Computed values

Ti4FeAu (#123)
functional: r2SCAN meta-GGA
unit cell volume (Z = 1): 93.04 Å³

Cr2O3 (R-3c)
functional: rev-vdW-DF2
unit cell volume (hexagonal axes, Z = 6): 286.2 Å³

CaZnBiH (#156)
functional: r2SCAN meta-GGA
unit cell volume: 82.99 Å³
number of atoms in the cell: 4
volume per atom: 20.75 Å³

AgLi2Sb (#225)
functional: MACE-MPA-0 (machine-learned potential)
unit cell volume (16 atoms): 281.4 Å³
volume per atom: 17.59 Å³

CdAsP (#156)
functional: vdW-DF3-opt2
unit cell volume (3 atoms): 62.35 Å³

GaInN2 (#160)
functional: PBE+D3(BJ)
unit cell volume (hexagonal axes, 12 atoms): 164.9 Å³
volume per atom: 13.74 Å³

SnO (#31)
functional: PBE+D3(BJ)
unit cell volume (4 atoms): 74.17 Å³

Cu2ZnGeO4 (#21)
functional: HSE06 hybrid DFT
unit cell volume: 224.8 Å³
number of atoms in the cell: 16

MgSeF (#12)
functional: SevenNet-0 (machine-learned potential)
unit cell volume: 236.2 Å³
number of formula units Z: 4
volume per atom: 19.69 Å³

D019 Ti3Sn
functional: SevenNet-0 (machine-learned potential)
unit cell volume (8 atoms): 144.3 Å³

Sc2Ti2B5C (#166)
functional: r2SCAN meta-GGA
unit cell volume (hexagonal axes, Z = 6): 622.2 Å³
volume per atom: 10.37 Å³

Ca2GeO4 (#64)
functional: r2SCAN meta-GGA
unit cell volume (28 atoms): 325.9 Å³

Nb2WSi6 (#21)
functional: HSE06 hybrid DFT
unit cell volume: 252.3 Å³
number of atoms in the cell: 18
volume per atom: 14.02 Å³

Pt7Au (Fm-3m)
functional: N12
unit cell volume (Z = 4): 492.6 Å³

SrNiIrSn2 (#129)
functional: GGA-PBEsol
unit cell volume (10 atoms): 213.4 Å³
volume per atom: 21.34 Å³

MgHg3Te4 (#38)
functional: PET-OMat-S (machine-learned potential)
unit cell volume: 581.2 Å³
number of formula units Z: 2

LaAgTiO4 (P4/nmm)
functional: HSE06 hybrid DFT
unit cell volume: 186.8 Å³
number of formula units Z: 2

rock-salt CaO (Fm-3m)
functional: revPBE+D3(BJ)
unit cell volume: 109.1 Å³
number of atoms in the cell: 8

BC8 Si
functional: r2SCAN meta-GGA
unit cell volume: 293.1 Å³
number of atoms in the cell: 16

ZrInSe (#129)
functional: GGA-PBEsol
unit cell volume (6 atoms): 126.7 Å³

CuGaAl (F-43m)
functional: GGA-PBE
unit cell volume (Z = 4): 195.5 Å³
volume per atom: 16.29 Å³

BiOF (#70)
functional: SevenNet-l3i5+D3(BJ) (machine-learned potential)
unit cell volume: 745.8 Å³
number of atoms in the cell: 48

La2Cu3Ge (#25)
functional: r2SCAN+SOC
unit cell volume (6 atoms): 129.3 Å³
volume per atom: 21.55 Å³

GeIr2O7 (Pnma)
functional: r2SCAN+rVV10
unit cell volume (40 atoms): 440.4 Å³
volume per atom: 11.01 Å³

C4H8N2O4 (C2/m)
functional: r2SCAN+D3(BJ)
unit cell volume: 326.9 Å³
number of formula units Z: 2
volume per atom: 9.081 Å³

BaSrSn2N4 (#82)
functional: GGA-PBEsol
unit cell volume: 279.3 Å³
number of formula units Z: 2

Mg2Zn3Te2O3 (#1)
functional: HSE06 hybrid DFT
unit cell volume: 174.4 Å³
number of atoms in the cell: 10
volume per atom: 17.44 Å³

PbSi7 (#35)
functional: PET-OMAD-S (machine-learned potential)
unit cell volume (Z = 2): 372.2 Å³

Ag2ReCl6 (#148)
functional: r2SCAN+rVV10
unit cell volume (hexagonal axes, 27 atoms): 607.5 Å³

SnSiGe2 (#8)
functional: GGA-PBEsol
unit cell volume: 593.4 Å³
number of formula units Z: 6

VHf2NbO8 (#82)
functional: r2SCAN meta-GGA
unit cell volume: 257.5 Å³
number of atoms in the cell: 24
volume per atom: 10.73 Å³

Cr3V2O10 (#8)
functional: r2SCAN+U
unit cell volume: 586.8 Å³
number of formula units Z: 4